DFT results

According to DFT-r2SCAN, LiScSiO4 [Pnma] has an energy above hull of 0.0 meV/atom, a cohesive energy of 6.32 eV/atom and a density of 3.20 g/cm³.
According to r²SCAN+rVV10, PtTeCl₂ [P1̄, no. 2] has an energy above hull of 1 meV/atom, a cohesive energy of 3.45 eV/atom, a density of 6.67 g/cm³ and a formation energy with spin-orbit coupling of -0.610 eV/atom.